Calculated properties

DFT-HSE06 run on BaRa3F8 [Pm-3m] finished: cell volume V (Z = 1) = 256.3 Å³
PET-OMat-S+D3(BJ) (machine-learned potential) run on Xe [Fmmm] finished: cell volume V (8 atoms) = 546.0 Å³
DFT-HSE06 run on K5AuI4 [I4/mmm] finished: unit cell volume = 893.4 Å³, number of atoms in the cell = 20
PET-OMat-S (machine-learned potential) run on HfSnO4 [Cmmm] finished: unit cell volume = 152.2 Å³, number of formula units Z = 2
DFT-PBEsol run on YAgS2 [C2/m] finished: unit cell volume = 356.3 Å³, number of formula units Z = 4
DFT-r2SCAN run on Ca3Al2Te2O12 [P1] finished: volume of the conventional unit cell = 212.4 Å³, number of formula units Z = 1
SevenNet-0+D3(BJ) (machine-learned potential) run on WMoS4 [P-3m1] finished: unit cell volume = 206.1 Å³, number of formula units Z = 2, volume per atom = 17.17 Å³
DFT-r2SCAN run on Bi4Ru6O19 [P1] finished: unit cell volume (29 atoms) = 362.2 Å³